First-principles data

We ran r²SCAN+rVV10 on amorphous Ge18Ga16Te66 (remark: a learned potential made the glass) and found that its material density is 5.389 g/cc, its Young's modulus of elasticity is 23.508 GPa, its average CN is 2.900, its average bond distance is 2.687 Å and its energy of formation ΔEf is -0.080 eV atom⁻¹.
We ran r²SCAN+rVV10 with HSE06 band edges on N replacing O in C7H7LiO4 (space group P21/c, monoclinic) (site 4e at 0.24 0.05 0.25, in equilibrium with the phases into which the crystal would decompose) and found that its formation energy with the Fermi level at midgap is 1.79 eV.
We ran r²SCAN+U shifted to the HSE06 gap on Li2VBr2Cl2 (space group Cmmm, orthorhombic) and found that its static refractive index n(0) is 1.81, its ε∞ is 3.27, its index of refraction at 589 nm is 1.84, its optical anisotropy Δn in the long-wavelength limit is 0.034, its birefringence at a wavelength of 589 nm is 0.040 and its Abbe coefficient is 40.
When electron transport in Na2HgPb (space group F-43m, cubic) is calculated with r²SCAN with spin–orbit coupling (remark: The undoped crystal's own electrons and holes change the coefficient by 10 μV/K or more up to 10²⁰ per cm³ at 300 K, up to 10²¹ at 600 K and up to 10²¹ at 900 K, and the second set's often at heavier doping and lower temperature too. Those values hang on the overlap, and on giving electrons and holes the same relaxation time. r2SCAN can close a real gap. HSE06 gives these bands no gap), the thermopower at 300 K for a doping level of 1e+18 cm⁻³ is -16 μV/K, the thermopower at 300 K for a doping level of 1e+19 cm⁻³ is -16 μV/K, the thermopower at 300 K for a doping level of 1e+20 cm⁻³ is -16 μV/K and the thermopower at 300 K for a doping level of 1e+21 cm⁻³ is -24 μV/K.